Crystal	Symmetry	Theory	Result
aluminum neptunium fluoride (AlNpF6)	#225	r2SCAN+U	cell volume V 561.9 Å³; number of atoms in the cell 32
Zr3TeSe5	#157	rVV10	cell volume V (9 atoms) 244.5 Å³
tantalum arsenide (TaAs)	#63	DFT-PBEsol	cell volume V (Z = 12) 399.6 Å³
SnB2O3H2	#157	SCAN+rVV10	cell volume V 76.98 Å³; number of formula units Z 1
calcium indium oxide (CaIn2O4)	#62	DFT-r2SCAN	cell volume V 352.0 Å³; number of formula units Z 4; volume per atom 12.57 Å³
titanium selenide (TiSe2)	#137	DFT (LDA)	cell volume V (Z = 2) 120.9 Å³
rhombohedral LaOF	-	r2SCAN+rVV10	cell volume V (hexagonal axes) 294.7 Å³; number of atoms in the cell 18
lanthanum platinum boride (LaPt3B)	#99	AM05	cell volume V (Z = 1) 81.29 Å³
δ-WN	-	AM05	cell volume V (2 atoms) 20.20 Å³
Y3AlN	Pm-3m	DFT-HSE06	cell volume V (Z = 1) 107.9 Å³
titanium gallium nitride (Ti6GaN)	#148	DFT-r2SCAN	cell volume V (hexagonal axes) 364.8 Å³; number of atoms in the cell 24; volume per atom 15.20 Å³
intermetallic Zr2CrTi3	#194	PET-OMat-S (machine-learned potential)	cell volume V 217.9 Å³; number of formula units Z 2
Cd5Se2Te3	R3m	DFT-PBE	cell volume V (hexagonal axes) 1008 Å³; number of formula units Z 3
calcium iridium phosphide (CaIrP)	#198	DFT-r2SCAN	cell volume V 236.4 Å³; number of formula units Z 4; volume per atom 19.70 Å³
zirconium oxide (ZrO2)	#29	DFT-PBE	cell volume V (12 atoms) 139.2 Å³
MgCd2Se2S	#4	DFT (LDA)	cell volume V (Z = 2) 308.6 Å³
intermetallic CaPd7	#225	r2SCAN+D3(BJ)-ATM+SOC	cell volume V (Z = 4) 499.8 Å³
intermetallic La2Rh3PdGa4	#115	DFT-r2SCAN	cell volume V 189.5 Å³; number of formula units Z 1; volume per atom 18.95 Å³
Ga4AlP5	I-4m2	GFN1-xTB (tight binding)	cell volume V 445.3 Å³; number of formula units Z 2
CdMgSSe	P-4m2	PET-MAD-S 1.6 (machine-learned potential)	cell volume V 205.1 Å³; number of atoms in the cell 8
intermetallic MgZrAgTl	#216	DFT (LDA)	cell volume V (16 atoms) 312.9 Å³
BaAg2	Cmmm	DFT-PBEsol	cell volume V 169.3 Å³; number of atoms in the cell 6
intermetallic Eu3Ag2In9	#71	DFT-r2SCAN	cell volume V 714.3 Å³; number of atoms in the cell 28
Y2Te4O11	#15	DFT-r2SCAN	cell volume V 989.4 Å³; number of formula units Z 4; volume per atom 14.55 Å³